Calculated properties

Crystal, Symmetry, Functional, r.m.s. amplitude of vibration of cobalt parallel to the a axis at 298 K [Å], rms vibrational amplitude of Co in the b direction at 298 K [Å], rms displacement of Co along c at 298 K [Å], r.m.s. amplitude of vibration of iron parallel to the a axis at 298 K [Å], rms vibrational amplitude of Fe in the b direction at 298 K [Å], rms displacement of Fe along c at 298 K [Å]
CoF4Fe, "P21/c, no. 14", r2SCAN+U, 0.081, 0.086, 0.081, 0.084, 0.087, 0.084